r2SCAN+rVV10 with HSE06 band edges run on Rb2GeS3 [C2/m], Sb on Ge's site finished: PL band width W(300 K) for electron capture by the +1 state = 0.55 eV
r2SCAN with HSE06 band edges run on Cu3NbSe2S2 [Cmm2], F_{Se} finished: emission FWHM at 300 K for hole capture in charge state 0 = 0.29 eV
r2SCAN+rVV10 with HSE06 band edges run on CsDyS4 [P4/nbm], Cl_{S} finished: PL band width W(300 K) for electron capture by the 0 state = 0.38 eV
r2SCAN with HSE06 band edges run on Y4Zr3O12 [P-1], Cl_{O}, Wyckoff site 2i, x = 0.41, y = 0.58, z = 0.18 finished: emission FWHM at 300 K for hole capture in charge state 0 = 0.64 eV